* C32H28N2O6S2 in P-1: DFT-HSE06 calculated energy gap 3.10 eV
* CsLiMnSe2 in I-4m2: DFT-HSE06 calculated energy gap 3.22 eV